Simulation summary

Q: What does r2SCAN give for AgAsSe2 (R-3m)?
A: The volume of the unit cell (hexagonal axes) is 257.3 Å³, the number of formula units Z is 3 and the volume per atom is 21.44 Å³.

Q: What does r2SCAN give for NbVN2 (Fdd2)?
A: The unit cell volume (Z = 16) is 625.1 Å³ and the volume per atom is 9.767 Å³.

Q: What does r2SCAN+rVV10 give for Cs4CuO4 (C2/m)?
A: The cell volume V (18 atoms) is 408.1 Å³.

Task: estimate the r2SCAN result for Sc2Ga3N5 (P63mc).
Answer: unit cell volume 232.8 Å³ and number of formula units Z 2

Q: What does LAK give for Zn$_2$MgO$_3$ (I4/mmm, no. 139)?
A: The unit cell volume is 118.4 Å³ and the number of formula units Z is 2.

Q: What does r2SCAN+rVV10 give for KNa2Sb (Fm-3m)?
A: The cell volume V (16 atoms) is 451.0 Å³ and the volume per atom is 28.19 Å³.

Q: What does r2SCAN+rVV10 give for Ba$_3$Sb$_2$Te$_6$ (P$\bar{1}$, no. 2)?
A: The unit cell volume (11 atoms) is 444.7 Å³.

Task: estimate the MACE-MPA-0 (machine-learned potential) result for ordered In$_{0.5}$Ga$_{0.5}$P$_{0.5}$As$_{0.5}$ (P3m1, no. 156).
Answer: cell volume V 100.9 Å³ and number of atoms in the cell 4

Q: What does PBE+D3(BJ) give for indium nitride?
A: The cell volume V is 63.90 Å³ and the number of atoms in the cell is 4.

Q: What does r2SCAN+rVV10 give for CdGa2SiP4 (Pmn21)?
A: The unit cell volume is 329.1 Å³ and the number of formula units Z is 2.

Task: estimate the rev-vdW-DF2 result for ReMoSe$_4$ (R3m, no. 160).
Answer: unit cell volume (hexagonal axes) 366.7 Å³ and number of formula units Z 3

Task: estimate the PBE+D3(BJ) result for GaB$_7$N$_4$P$_4$ (Pmm2, no. 25).
Answer: unit-cell volume (16 atoms) 199.0 Å³

Q: What does PBEsol give for VScB$_4$ (P6/mmm, no. 191)?
A: The conventional cell volume is 51.69 Å³ and the number of atoms in the cell is 6.

Task: estimate the HSE03 result for FeV$_2$ (Fddd, no. 70).
Answer: volume of the unit cell (24 atoms) 288.1 Å³

Q: What does SevenNet-l3i5 (machine-learned potential) give for ordered Hf$_{0.5}$Zr$_{0.5}$Ta$_{0.5}$Nb$_{0.5}$Ge (C2/c, no. 15)?
A: The unit-cell volume is 444.9 Å³ and the number of atoms in the cell is 24.

Q: What does r2SCAN+rVV10 give for ordered ZnTe$_{0.8}$S$_{0.2}$ (Imm2, no. 44)?
A: The volume of the unit cell (20 atoms) is 523.2 Å³ and the volume per atom is 26.16 Å³.